{"compound": "NpGaGe2", "space_group": "P4/mmm", "method": "DFT-PBEsol", "ΔE(f → empty bands) in the Hubbard-I limit [eV]": 0.7}